DFT results

r2SCAN predicts that Zr4C3Sb (space group P6_3/mmc) has a ΔE_hull of 1 meV/atom, a cohesive energy (E_coh) of 6.98 eV per atom, a total density of states (TDOS) at EF of 0.24 per eV per atom, a bare electronic specific heat coefficient γ of 4.48 mJ/(mol K²), a density ρ of 7.01 g/cm3 and a formation energy with SOC of -0.964 eV per atom.
r2SCAN gives Hf4FeAl (space group P4/mcc) a ΔE_hull of 84 meV/atom, a cohesive energy (E_coh) of 5.77 eV per atom, a total density of states (TDOS) at EF of 0.72 per eV per atom, a bare electronic specific heat coefficient γ of 10.20 mJ/(mol K²), a density ρ of 11.34 g/cm3 and a formation energy with SOC of -0.160 eV per atom.
r2SCAN predicts that Ti3Se3S (space group P6_3/m) has a ΔE_hull of 0.0 meV/atom, a cohesive energy (E_coh) of 4.98 eV per atom, a total density of states (TDOS) at EF of 0.29 per eV per atom, a bare electronic specific heat coefficient γ of 4.69 mJ/(mol K²) and a density ρ of 4.73 g/cm3.
r2SCAN, harmonic, at constant volume predicts that InAsO3 (space group R3m) has a harmonic phonon specific heat Cph at 298 K using the r2SCAN functional of 96.5 J/(mol K).